| Compound | Symmetry | Case | Method | Remark | Result |
|---|---|---|---|---|---|
| C30H40S8 | No. 2 | - | r²SCAN+rVV10 | - | average volume per atom 10.0 Å³ per atom |
| Ni2RuPt3 | No. 65 | - | r²SCAN | - | Drude plasma energy ħΩ_p 4.09 eV; Fermi velocity v_F (rms) 2.87 ×10⁵ m/s; ρ_0λ product 9.39 ×10⁻¹⁶ Ω m²; ω_p,min 3.95 eV; ω_p,max 4.16 eV; resistivity–mean free path product along the best axis 8.95 ×10⁻¹⁶ Ω m² |
| Mg3HfTi2N6 | No. 12 | hole-type charge carriers | r²SCAN + spin-orbit coupling | The undoped crystal's own electrons and holes change the coefficient by 10 μV/K or more up to 10¹⁹ per cm³ at 900 K, and the second set's often at heavier doping and lower temperature too. Those values hang on the gap, and on giving electrons and holes the same relaxation time. r2SCAN usually makes a gap too narrow. HSE06 gives these bands a gap of 1.49 eV | maximum power factor divided by relaxation time at 300 K with a Seebeck coefficient magnitude of at least 100 μV/K 8.6 ×10¹⁰ W/(m K² s) |
| PuAgSn | No. 194 | - | r²SCAN | - | unscreened plasma energy of the conduction electrons 3.63 eV; minimum principal-axis bare plasma energy ħω_p,min 2.28 eV; energy of the lowest plasmon mode 13.60 eV; percentage of solar radiation absorbed by an opaque slab 45 %; light transmittance τ_v of a 10 nm layer 25 %; width of the hyperbolic frequency range 0.00 eV |
| GaAl2As3 | No. 9 | - | GW (G0W0@r²SCAN) | - | calculated band gap E_g 2.39 eV |
| AgAuC2N2S2 | No. 31 | - | HSE | doubtful: the cell and its end members may not have kept one structure | AgCNS–AuCNS mixing energy (Pnnm endmembers as reference) 8.194 meV per atom |
| InAuNiSn | No. 156 | ε_biax = +0.75% in the (11-20) plane | optB88-vdW | doubtful | ΔE vs. the undeformed cell 0.767 meV per atom |
| Cr2Ni6Rh | No. 69 | - | r²SCAN | - | formation enthalpy 0.02 eV atom⁻¹ |
| Ba2Sc2O5 | No. 123 | - | LC-ωPBE+SOC | - | calculated band gap E_g 8.11 eV |
| Pd5Cu2Sb | No. 139 | - | r²SCAN | - | total DOS at the Fermi energy calculated with SOC 0.53 per eV per atom |
| SrMg2Ag4Al | No. 166 | - | r²SCAN | - | elastic constant C11 105 GPa; elastic constant C12 37.6 GPa; elastic constant C13 33.4 GPa; elastic constant C33 61.2 GPa; elastic constant C44 18.1 GPa; elastic constant C14 -11.8 GPa |
| ZnCoIrO6 | P-31c | - | r²SCAN+U | - | Zn 3d PDOS at E_F (states/eV/Zn atom) 0.051; Co 3d PDOS at E_F (states/eV/Co atom) 0.36; Ir 5d PDOS at E_F (states/eV/Ir atom) 1.02; O 2p PDOS at E_F (states/eV/O atom) 0.34 |
| YSc(BO3)2 | R-3 | - | r²SCAN | - | net magnetic moment μ 0.00 μ_B/atom |
| ZrBeSi | No. 194 | hole-type charge carriers | HSE06 + spin-orbit coupling | - | maximum power factor divided by relaxation time at 300 K 16 ×10¹⁰ W/(m K² s); maximum power factor divided by relaxation time at 600 K 28 ×10¹⁰ W/(m K² s); maximum power factor divided by relaxation time at 900 K 25 ×10¹⁰ W/(m K² s) |
| SrCaSi | No. 62 | Ca self-interstitial (Ca_i) | HSE | - | (+/2+) defect level above the top of the valence band 0.83 eV; (+/2+) defect level below the bottom of the conduction band 0.03 eV; (0/+) defect level above the top of the valence band 0.86 eV; (0/+) defect level below the bottom of the conduction band 0.00 eV |
| Ti3ZnIn2 | P4/mmm | - | r²SCAN | - | number of 5p electrons per indium atom in filled states 2.5; indium 5p band centre (filled states only, Fermi level at zero) -3.29 eV |